| compound | space group | system | theory | electronic mean free path at T = 300 K [nm] |
|---|---|---|---|---|
| rock-salt titanium carbide | Fm3̄m | P = 3 GPa | DFT-r2SCAN | 24.40 |
| AlZr₃ | Pm3̄m | P = 8 GPa | DFT-PBEsol | 5.238 |